Formula	Space group	Method	Result
VMoSi	P-62m	DFT-PBEsol	volume of the unit cell 121.4 Å³; number of formula units Z 3; volume per atom 13.49 Å³
Ta2O5	Cmmm	SevenNet-0 (machine-learned potential)	volume of the unit cell (Z = 2) 198.0 Å³